{"formula": "Sc3Pd12Sn", "sg": "P4/mmm", "case": "neutral Sc vacancy (VSc), site 1a at 0 0 0, Sc-rich", "xc": "DFT-r2SCAN", "unrelaxed E_form [eV]": 4.97, "ΔM_tot [μ_B]": 0.0}
{"formula": "Zn3BeS4", "sg": "I-42m", "case": "neutral Zn vacancy, site 2a at 0 0 0, Zn-rich", "xc": "DFT-r2SCAN", "unrelaxed E_form [eV]": 4.77}
{"formula": "CaCuIn2", "sg": "Cmcm", "case": "neutral In vacancy, In-rich", "xc": "DFT-r2SCAN", "unrelaxed E_form [eV]": 1.73, "ΔM_tot [μ_B]": 0.0}
{"formula": "Rb3BAs2", "sg": "C2/c", "case": "neutral B vacancy (VB), B-rich", "xc": "r²SCAN+rVV10", "unrelaxed E_form [eV]": 2.44, "ΔM_tot [μ_B]": 1}
{"formula": "orthorhombic BeSiN2", "sg": "Pna21", "case": "neutral N vacancy (VN), site 4a at 0.08 0.62 0.37, N-rich", "xc": "DFT-r2SCAN", "unrelaxed E_form [eV]": 6.76, "ΔM_tot [μ_B]": 1}
{"formula": "ordered TiGe0.5Si0.5", "sg": "Amm2", "case": "neutral Ti vacancy (VTi), site 2b at 0.5 0 0.29, Ti-rich", "xc": "DFT-r2SCAN", "unrelaxed E_form [eV]": 2.70, "ΔM_tot [μ_B]": 0.0}
{"formula": "Sr2YGaTe5", "sg": "Cmc21", "case": "neutral Ga vacancy, Ga-rich", "xc": "r²SCAN+rVV10", "unrelaxed E_form [eV]": 3.29}
{"formula": "8H-ZnS", "sg": "P63mc", "case": "neutral Zn vacancy, site 2b at 1/3 2/3 0.75, Zn-rich", "xc": "DFT-r2SCAN", "unrelaxed E_form [eV]": 4.79}